DFT results

compound & space group & system & method & remark & result \\
\hline
Ba$_2$PtIrN$_2$ & Pmmm & - & r2SCAN meta-GGA & - & CIELAB lightness L* 68; CIELAB a* 6; b* (CIELAB color) 8; chroma in the CIE L*a*b* colour space 10 \\
MgRuIr$_2$Ga$_4$ & R-3m & 193Ir Mössbauer parameters & r2SCAN meta-GGA & - & Ir isomer shift δ (vs. Ir metal) -0.29 mm/s \\
amorphous Si70C17B13 at 2.314 g/cm³ & - & - & r²SCAN+rVV10 & a learned potential made the glass & p -4.1 GPa \\
PtCo$_4$Ni$_3$ & P3m1 & - & DFT (PBEsol) & - & bulk modulus 239 GPa \\
Pd$_4$Ag$_2$Hg$_8$Cd$_4$S$_3$ & P-4m2 & - & r²SCAN+rVV10 & - & bulk modulus 76 GPa \\
InGaCuO$_4$ & R3m & - & r²SCAN+D3(BJ) & - & formation enthalpy -1.6 eV/atom \\
Sc$_3$IrGa$_2$(001) surface & P4/mmm & Sc termination above Ir and, on the other side, Ga termination above Sc and Ga & r2SCAN meta-GGA & - & mean surface energy γ 1.44 J m⁻²; directionally averaged mean tensile surface stress f 0.9 N/m \\
AgSbS & Pnma & - & r²SCAN+rVV10 & - & m*$_{DOS}$ (electrons) 1.7 mₑ; effective density of states in the conduction band at room temperature 5.8e+19 cm⁻³; energy separation to the next conduction band 0.00 eV; hole effective mass m$_h$* 0.35 mₑ; valence band DOS mass 0.45 mₑ; N$_V$ (300 K) 7.6e+18 cm⁻³ \\
CaFe2O4-type BaLa$_2$O$_4$(101) surface & - & - & r2SCAN meta-GGA & - & surface energy per unit area 0.9 J m⁻² \\
BaMg$_2$P$_2$(0001) surface & P-3m1 & Mg termination above P, from the bulk band edges & r²SCAN+rVV10 & - & CBM depth below vacuum 2.7 eV \\
IrCu2Zn & Cmcm & (010) surface & r2SCAN meta-GGA & - & surface energy per unit area 1.7 J m⁻² \\
CaMn(SeO$_4$)$_2$ & I-4m2 & - & r²SCAN+U & - & shear elastic modulus 34.0 GPa; elastic modulus 89.6 GPa; transverse contraction ratio 0.32; crystallographic density D$_x$ 4.05 g/cc; incompressibility K 77.5 GPa; universal anisotropy index (5G_V/G$_R$ + K$_V$/K$_R$ − 6) 2.3 \\
Sr$_2$CaNpO$_6$ & P2$_1$/c & - & r2SCAN meta-GGA & - & bulk modulus 111 GPa \\
Y4C5 & Pbam & (110) surface & r²SCAN+rVV10 & - & surface energy per unit area 1.3 J m⁻² \\
CaYSe2F & P4/nmm & - & r2SCAN meta-GGA & - & zz component of the F electric-field-gradient tensor in its principal axis system -0.32 ×10²¹ V/m²; EFG asymmetry (F) 0.00 \\
VNiAs & Pnma & - & r2SCAN meta-GGA & - & N_3d(E$_F$) of V in states/(eV·V atom) 0.76; N_3d(E$_F$) of Ni in states/(eV·Ni atom) 0.32; N_4s(E$_F$) of As in states/(eV·As atom) 0.011; N_4p(E$_F$) of As in states/(eV·As atom) 0.098 \\